* NaBaBi (P-62m): r2SCAN+SOC (remark: The undoped crystal's own electrons and holes change the coefficient by 10 μV/K or more up to 10¹⁸ per cm³ at 600 K and up to 10¹⁹ at 900 K, and the second set's often at heavier doping and lower temperature too. Those values, of which some even have their sign reversed, hang on the gap, and on giving electrons and holes the same relaxation time. r2SCAN usually makes a gap too narrow. HSE06 gives these bands a gap of 0.47 eV) undoped Seebeck coefficient (a, 300 K) -765 μV/K, undoped Seebeck coefficient (a, 600 K) -411 μV/K, undoped Seebeck coefficient (a, 900 K) -294 μV/K, undoped Seebeck coefficient (c, 300 K) 183 μV/K, undoped Seebeck coefficient (c, 600 K) -50 μV/K, undoped Seebeck coefficient (c, 900 K) -123 μV/K
* Ca2SrAs2 (P-3m1): r2SCAN+SOC undoped Seebeck coefficient (900 K) -517 μV/K
* BeCdSi2P4 (I-4): r2SCAN+SOC undoped Seebeck coefficient (900 K) -127 μV/K
* SnAg2Te2S (Cmc2_1): HSE06+SOC undoped Seebeck coefficient (300 K) -677 μV/K, undoped Seebeck coefficient (600 K) -324 μV/K, undoped Seebeck coefficient (900 K) -211 μV/K
* CoSb3 (Im-3): r2SCAN+SOC (remark: The undoped crystal's own electrons and holes change the coefficient by 10 μV/K or more up to 10¹⁸ per cm³ at 600 K and up to 10¹⁹ at 900 K, and the second set's often at heavier doping and lower temperature too. Those values hang on the gap, and on giving electrons and holes the same relaxation time. HSE06 gives these bands a gap of 0.65 eV) undoped Seebeck coefficient (300 K) 415 μV/K, undoped Seebeck coefficient (600 K) 216 μV/K, undoped Seebeck coefficient (900 K) 122 μV/K
* Sn2Cd2SbP3 (C2): HSE06+SOC undoped Seebeck coefficient (600 K) -463 μV/K, undoped Seebeck coefficient (900 K) -296 μV/K
* Ti3O3N2 (Cmcm): r2SCAN+SOC undoped Seebeck coefficient (900 K) -57 μV/K
* MgMo3S4 (P-1): r2SCAN+SOC (remark: The undoped crystal's own electrons and holes change the coefficient by 10 μV/K or more up to 10¹⁸ per cm³ at 900 K, and the second set's often at heavier doping and lower temperature too. Those values hang on the gap, and on giving electrons and holes the same relaxation time. r2SCAN usually makes a gap too narrow. HSE06 gives these bands a gap of 1.89 eV) undoped Seebeck coefficient (900 K) -283 μV/K
* NiHfSi (Pnma): r2SCAN+SOC (remark: The undoped crystal's own electrons and holes change the coefficient by 10 μV/K or more up to 10²⁰ per cm³ at 300 K, up to 10²¹ at 600 K and up to 10²¹ at 900 K, and the second set's often at heavier doping and lower temperature too. Those values, of which some even have their sign reversed, hang on the overlap, and on giving electrons and holes the same relaxation time. HSE06 gives these bands no gap) undoped Seebeck coefficient (a, 300 K) 10 μV/K, undoped Seebeck coefficient (a, 600 K) 6 μV/K, undoped Seebeck coefficient (a, 900 K) -15 μV/K, undoped Seebeck coefficient (b, 300 K) -44 μV/K, undoped Seebeck coefficient (b, 600 K) -33 μV/K, undoped Seebeck coefficient (b, 900 K) -25 μV/K
* Si2BP (I-42d): HSE06+SOC undoped Seebeck coefficient (600 K) -48 μV/K, undoped Seebeck coefficient (900 K) -13 μV/K
* CuS2F (C222_1): HSE06+SOC undoped Seebeck coefficient (300 K) -2 μV/K, undoped Seebeck coefficient (600 K) -3 μV/K, undoped Seebeck coefficient (900 K) -6 μV/K
* Rb2TeSe2 (Cmc21): HSE06+SOC undoped Seebeck coefficient (a, 900 K) -670 μV/K, undoped Seebeck coefficient (b, 900 K) 848 μV/K, undoped Seebeck coefficient (c, 900 K) -535 μV/K
* InGeS3 (P-31m): r2SCAN+SOC undoped Seebeck coefficient (a, 900 K) -655 μV/K, undoped Seebeck coefficient (c, 900 K) -313 μV/K
* NbCu2AgSe4 (P-42m): HSE06+SOC undoped Seebeck coefficient (900 K) 216 μV/K
* 3R-MoTe2: HSE06+SOC undoped Seebeck coefficient (a, 600 K) -138 μV/K, undoped Seebeck coefficient (a, 900 K) -76 μV/K, undoped Seebeck coefficient (c, 600 K) -841 μV/K, undoped Seebeck coefficient (c, 900 K) -610 μV/K
* InHgCuTe3 (Cm): HSE06+SOC undoped Seebeck coefficient (best conducting, 300 K) -465 μV/K, undoped Seebeck coefficient (best conducting, 600 K) -234 μV/K, undoped Seebeck coefficient (best conducting, 900 K) -163 μV/K, undoped Seebeck coefficient (second, 300 K) -341 μV/K, undoped Seebeck coefficient (second, 600 K) -176 μV/K, undoped Seebeck coefficient (second, 900 K) -116 μV/K